Calculated properties

crystal  symmetry  functional  relative coherence contribution to the lattice thermal conductivity at room temperature (BTE, r2SCAN) [%]  maximum-to-minimum directional phonon thermal conductivity ratio at room temperature from the r²SCAN functional  smallest principal value of the lattice thermal conductivity tensor at room temperature calculated with the r²SCAN functional [W m⁻¹ K⁻¹]  mode-averaged phonon linewidth normalized by frequency at room temperature with the r2SCAN meta-GGA [%]  isotropic average of the lattice thermal conductivity tensor at room temperature (Boltzmann transport, r2SCAN meta-GGA) [W m⁻¹ K⁻¹]  experiment
Ta$_{2}$O$_{5}$  Pmmn, No. 59  Boltzmann equation in r2SCAN  4.64  3.68  4.78  2.7  10.85  Ta2O5 (phase not stated): thermal conductivity = 0.2 W/(m K) (thin film coating, photothermal displacement)